Simulation summary

formula; symmetry; case; functional; result
Ge6Se5Te; C2/m, monoclinic; external pressure of 4 GPa; BEEF-vdW; volume 22.7 Å³ per atom
YMgIr2Ga2; P-3m1, trigonal; -; r2SCAN; "mean Bader basin volume (Y) 15.5 Å³; mean Bader basin volume (Mg) 5.2 Å³; mean Bader basin volume (Ir) 26.9 Å³; mean Bader basin volume (Ga) 15.6 Å³"